Calculated properties

LuFe6Ga6 [Immm, No. 71] by DFT-r2SCAN → Lu 5d partial density of states at the Fermi level per eV per Lu atom 0.36, Lu 4f partial density of states at the Fermi level per eV per Lu atom 0.002, Fe 3d partial density of states at the Fermi level per eV per Fe atom 0.48, Ga 4s partial density of states at the Fermi level per eV per Ga atom 0.024, Ga 4p partial density of states at the Fermi level per eV per Ga atom 0.26
MgCu8 [I4/mmm] by DFT-r2SCAN → Cu 3d partial density of states at the Fermi level per eV per Cu atom 0.090
PdPtBi6 [R-3, No. 148] by r2SCAN+rVV10 → Pd 4d partial density of states at the Fermi level per eV per Pd atom 0.14, Pt 5d partial density of states at the Fermi level per eV per Pt atom 0.18, Bi 6s partial density of states at the Fermi level per eV per Bi atom 0.034, Bi 6p partial density of states at the Fermi level per eV per Bi atom 0.54
Nb4FeNi [P4/mcc, No. 124] by DFT-r2SCAN → Nb 4d partial density of states at the Fermi level per eV per Nb atom 0.89, Fe 3d partial density of states at the Fermi level per eV per Fe atom 0.67, Ni 3d partial density of states at the Fermi level per eV per Ni atom 0.32
Y6Bi2AsTe3 [C2/m, No. 12] by r2SCAN+rVV10 → Te 5p partial density of states at the Fermi level per eV per Te atom 0.067
La3AsN [C2/m, No. 12] by r2SCAN+rVV10 → La 5d partial density of states at the Fermi level per eV per La atom 0.58, La 4f partial density of states at the Fermi level per eV per La atom 0.057, As 4s partial density of states at the Fermi level per eV per As atom 0.006, As 4p partial density of states at the Fermi level per eV per As atom 0.068, N 2p partial density of states at the Fermi level per eV per N atom 0.045
BaPd3Cu2 [P6/mmm] by DFT-r2SCAN → Ba 5d partial density of states at the Fermi level per eV per Ba atom 0.11, Pd 4d partial density of states at the Fermi level per eV per Pd atom 0.32, Cu 3d partial density of states at the Fermi level per eV per Cu atom 0.081
Zr4C2Se [R-3m, No. 166] by DFT-r2SCAN → Zr 4d partial density of states at the Fermi level per eV per Zr atom 0.47, C 2p partial density of states at the Fermi level per eV per C atom 0.082, Se 4p partial density of states at the Fermi level per eV per Se atom 0.043
GdFe2AsN [Cmcm, No. 63] by DFT-r2SCAN → Gd 5d partial density of states at the Fermi level per eV per Gd atom 0.21, Gd 4f partial density of states at the Fermi level per eV per Gd atom 0.037, Fe 3d partial density of states at the Fermi level per eV per Fe atom 0.51, As 4s partial density of states at the Fermi level per eV per As atom 0.010, As 4p partial density of states at the Fermi level per eV per As atom 0.062, N 2p partial density of states at the Fermi level per eV per N atom 0.071
Y3Nb2Al9 [Immm, No. 71] by DFT-r2SCAN → Y 4d partial density of states at the Fermi level per eV per Y atom 0.67, Nb 4d partial density of states at the Fermi level per eV per Nb atom 1.16, Al 3p partial density of states at the Fermi level per eV per Al atom 0.19
CsCuPaTe4 [P21/m, No. 11] by r2SCAN+rVV10 → Cu 3d partial density of states at the Fermi level per eV per Cu atom 0.040, Pa 6d partial density of states at the Fermi level per eV per Pa atom 0.041, Pa 5f partial density of states at the Fermi level per eV per Pa atom 0.72, Te 5s partial density of states at the Fermi level per eV per Te atom 0.004, Te 5p partial density of states at the Fermi level per eV per Te atom 0.081
Rb2ThPuSe4 [P2/m, No. 10] by r2SCAN+rVV10 → Th 6d partial density of states at the Fermi level per eV per Th atom 0.39, Th 5f partial density of states at the Fermi level per eV per Th atom 0.088, Pu 6d partial density of states at the Fermi level per eV per Pu atom 0.30, Pu 5f partial density of states at the Fermi level per eV per Pu atom 1.62, Se 4p partial density of states at the Fermi level per eV per Se atom 0.026